DFT results

crystal; symmetry; system; theory; remark; result
LaY2Mg3Ir3; Amm2; -; r2SCAN; -; "mean atoms-in-molecules (AIM) basin volume for La 21.9 Å³; mean atoms-in-molecules (AIM) basin volume for Y 16.1 Å³; mean atoms-in-molecules (AIM) basin volume for Mg 6.8 Å³; mean atoms-in-molecules (AIM) basin volume for Ir 38.5 Å³"
W2Se3Te; P3m1; -1.5% biaxial strain in the (0001) plane; r2SCAN+rVV10; -; "total energy per atom referenced to zero strain 6.906 meV per atom; average in-plane stress (tensile positive) -3.464 GPa"
monoclinic KFe3(HPO4)2(H2PO4)F2; C2/c, no. 15; -; r2SCAN+U; -; "ΔE_hull 0.0 meV per atom; calculated density 3.16 g/cm3"
C40 NbGe2; -; (11-21) slab; r2SCAN; -; E_surf 1.49 J/m²
tetragonal CaLa2Cu2O6; I4/mmm, no. 139; (101) slab, outermost layer CuO, subsurface O; r2SCAN; -; E_surf 1.08 J/m²
rhombohedral V2Nb5; R-3m, no. 166; -; HSE06; -; electronic density of states near the Fermi level (within about 0.2 eV) 1.043 states/eV per atom
monoclinic C9H10BF3N3P; P2_1, no. 4; -; r2SCAN+rVV10; -; "shear elastic modulus 4.9 GPa; Young modulus 13.1 GPa; Poisson ratio (ν) 0.33; calculated density 1.58 g/cm3; bulk modulus B 11.6 GPa; AU 1.1"
monoclinic AsSAt; P2_1/m, no. 11; -; PBEsol; -; frequency of the lowest Γ-point optical mode (negative values denote imaginary frequencies) 46.17 1/cm
monoclinic InGaZnO4; P2/m, no. 10; (Zn(Ga) + Si(Ga)) complex, ordered arrangement of the alloy atoms; HSE06; -; "magnetic moment (q = +1) 1 μB; magnetic moment (q = 0) 0 μB"
tetragonal ZrNiGa5; P4/mmm, no. 123; -; r2SCAN; -; N(EF) 0.34 per eV per atom
cubic CrCu3Te4; P-43m, no. 215; -; HSE06; -; computed bandgap 0.00 eV
SrNi2F6; P-31m; (11-20) surface, 5.2 Å film; HSE06; -; "mean NN distance 1.977 Å; geometric slab thickness excluding atomic radii 4.129 Å; shortest interatomic distance 1.877 Å"
tetragonal NaLiSeO4; I-4, no. 82; -; r2SCAN; -; "EFG tensor eigenvalue Vzz for Na 1.18 ×10²¹ V/m²; EFG asymmetry (Na) 0.00; absolute value of the nuclear quadrupole coupling constant of sodium 2.97 MHz; frequency of the uppermost Na NQR line 1.49 MHz; EFG tensor eigenvalue Vzz for Li 0.066 ×10²¹ V/m²; EFG asymmetry (Li) 0.00"
CuSc5Te8; F-43m; -; r2SCAN+rVV10 and r2SCAN; -; average LO phonon energy 29 meV
monoclinic RhAl3; C2/c, no. 15; -; HSE06; -; frequency of the lowest Γ-point optical mode (negative values denote imaginary frequencies) 115.1 1/cm
tetragonal ordered InI0.8Cl0.2; I4, no. 79; -; r2SCAN+rVV10; -; "ΔE_hull 53 meV per atom; E_coh 2.60 eV per atom; calculated density 5.08 g/cm3; E_form (SOC) -0.551 eV per atom"
defect chalcopyrite HgAl2Se4; -; Al(Hg); HSE06; further charges may be stable; "(+/0) thermodynamic transition level above the valence band edge 2.39 eV; (+/0) thermodynamic transition level below the conduction band edge 0.02 eV"
tetragonal AgHg2AlTe4; I-42m, no. 121; F(Te); HSE06; further charges may be stable; "(+/−) thermodynamic transition level above the valence band edge 0.92 eV; (+/−) thermodynamic transition level below the conduction band edge 0.05 eV"
triclinic Ag2OF3; P-1, no. 2; -; r2SCAN+rVV10; -; "mean atoms-in-molecules (AIM) basin volume for Ag 16.4 Å³; mean atoms-in-molecules (AIM) basin volume for O 11.3 Å³; mean atoms-in-molecules (AIM) basin volume for F 12.8 Å³"
CeScBr6; P-31m; -; r2SCAN+rVV10; -; "ΔE_hull 109 meV per atom; E_coh 4.14 eV per atom; calculated density 3.96 g/cm3"
GaN; -; (V(Ga) + O(N)) complex; r2SCAN; -; "E_rel (lowest found at r = 3.23 Å, q = -2, zero at the nearest pair) 1.26 eV; E_rel (lowest found at r = 3.73 Å, q = -2, zero at the nearest pair) 1.35 eV; E_rel (lowest found at r = 3.74 Å, q = -2, zero at the nearest pair) 1.36 eV; E_rel (lowest found at r = 4.54 Å, q = -2, zero at the nearest pair) 1.38 eV"
CaFeSb2O6; R3; -; r2SCAN; -; "calculated density 5.247 g/cm3; mean NN distance 2.029 Å; cell parameter a 5.409 Å; lattice constant c 16.32 Å; average Sb-site bond length (6 nearest neighbors) 2.260 Å"
monoclinic Cl; P2_1/c, no. 14; 3 GPa; LDA; -; frequency of the lowest Γ-point optical mode (negative values denote imaginary frequencies) 81.63 1/cm
WBr3Cl; P-1; -; r2SCAN+U+rVV10; -; largest magnetic moment from the spin density integrated over an atomic sphere 1.37 μB